1. amorphous Zn0.62Al0.38O1.19: r²SCAN+rVV10 (remark: a learned potential made the glass) S_vib(300 K) 2.36 k_B per atom, ZPVE 71.9 meV atom⁻¹
2. amorphous Al0.57Si0.36Mg0.07O1.645: r²SCAN+rVV10 (remark: a learned potential made the glass) S_vib(300 K) 1.66 k_B per atom, ZPVE 95.4 meV atom⁻¹
3. amorphous C63Si37 at 2.143 g/cm³: r²SCAN+rVV10 (remark: a learned potential made the glass) S_vib(300 K) 1.35 k_B per atom, ZPVE 112 meV atom⁻¹
4. amorphous Si0.89N0.11 (mass density 2.247 g cm⁻³): r²SCAN+rVV10 (remark: a learned potential made the glass) S_vib(300 K) 2.32 k_B per atom, ZPVE 64.9 meV atom⁻¹
5. Co28Fe58Zr14 glass: r2SCAN (remark: a learned potential made the glass; some cells are partly ordered) S_vib(300 K) 3.68 k_B per atom, ZPVE 35.0 meV atom⁻¹
6. amorphous C0.61Si0.39 (mass density 2.719 g cm⁻³): r²SCAN+rVV10 (remark: a learned potential made the glass) S_vib(300 K) 1.174 k_B per atom, ZPVE 110 meV atom⁻¹
7. amorphous Hf0.56Al0.2Zr0.17Nb0.07O1.935: r²SCAN+rVV10 (remark: a learned potential made the glass) S_vib(300 K) 2.25 k_B per atom, ZPVE 72.1 meV atom⁻¹
8. amorphous Sn51Zn18In17Ga14 oxide: r²SCAN+rVV10 (remark: a learned potential made the glass) S_vib(300 K) 2.48 k_B per atom, ZPVE 66.2 meV atom⁻¹
9. Ca0.6Al0.2Ga0.2 glass: r2SCAN (remark: a learned potential made the glass) S_vib(300 K) 4.59 k_B per atom, ZPVE 26.2 meV atom⁻¹
10. amorphous AlBSiOxNy (Al:B:Si = 55:26:19, O:N = 95:5): r²SCAN+rVV10 (remark: a learned potential made the glass) S_vib(300 K) 1.56 k_B per atom, ZPVE 104 meV atom⁻¹
11. amorphous Si0.61Ca0.39O1.61: r²SCAN+rVV10 (remark: a learned potential made the glass) S_vib(300 K) 2.00 k_B per atom, ZPVE 89.5 meV atom⁻¹
12. amorphous Hf54Ti24Zr22 oxide: r²SCAN+rVV10 (remark: a learned potential made the glass) S_vib(300 K) 2.27 k_B per atom, ZPVE 70.0 meV atom⁻¹
13. amorphous Si0.5Y0.29La0.21O1.75: r²SCAN+rVV10 (remark: a learned potential made the glass) S_vib(300 K) 2.21 k_B per atom, ZPVE 81.9 meV atom⁻¹
14. amorphous Co77Ta12B11: r2SCAN (remark: a learned potential made the glass) S_vib(300 K) 3.45 k_B per atom, ZPVE 41.3 meV atom⁻¹
15. amorphous Si0.55K0.3B0.15O1.475: r²SCAN+rVV10 (remark: a learned potential made the glass) S_vib(300 K) 2.16 k_B per atom, ZPVE 95.1 meV atom⁻¹
16. Co24Fe60P16 glass: r2SCAN (remark: a learned potential made the glass) S_vib(300 K) 3.42 k_B per atom, ZPVE 39.5 meV atom⁻¹
17. amorphous As14Se86: r²SCAN+rVV10 (remark: a learned potential made the glass) S_vib(300 K) 5.30 k_B per atom, ZPVE 24.7 meV atom⁻¹
18. amorphous As20In8Se46Te26: r²SCAN+rVV10 (remark: a learned potential made the glass) S_vib(300 K) 5.41 k_B per atom, ZPVE 22.6 meV atom⁻¹
19. amorphous As8Ge44Se31Te17: r²SCAN+rVV10 (remark: a learned potential made the glass) S_vib(300 K) 4.96 k_B per atom, ZPVE 25.4 meV atom⁻¹
20. amorphous Al0.62B0.2Si0.11Ca0.07O1.52: r²SCAN+rVV10 (remark: a learned potential made the glass) S_vib(300 K) 1.64 k_B per atom, ZPVE 99.0 meV atom⁻¹
21. amorphous Si32Ge25Se43: r²SCAN+rVV10 (remark: a learned potential made the glass) S_vib(300 K) 3.96 k_B per atom, ZPVE 38.8 meV atom⁻¹
22. amorphous Hf0.49Ti0.29Al0.22O1.89: r²SCAN+rVV10 (remark: a learned potential made the glass) S_vib(300 K) 2.14 k_B per atom, ZPVE 74.6 meV atom⁻¹
23. amorphous Ge25Sb16Se59: r²SCAN+rVV10 (remark: a learned potential made the glass) S_vib(300 K) 5.03 k_B per atom, ZPVE 25.5 meV atom⁻¹
24. amorphous Al0.67Li0.2Ti0.13O1.365: r²SCAN+rVV10 (remark: a learned potential made the glass) S_vib(300 K) 1.70 k_B per atom, ZPVE 86.4 meV atom⁻¹